DFT results

TaRh8 (I4/mmm), (110) surface, 11.4 Å film by DFT-r2SCAN -> average nearest-neighbor distance ⟨dNN⟩ 2.669 angstrom, z_max − z_min of the slab's atomic positions 9.464 angstrom, shortest interatomic contact 2.653 angstrom
Sc2O3 (scandium oxide) (Ia-3), migration of the arsenic interstitial, bixbyite, +5 charge state by DFT-HSE06 (remark: r2SCAN's barrier changed by -0.57 eV from the smaller supercell to the larger, so it may not be converged in the cell's size) -> 3D migration barrier 1.60 eV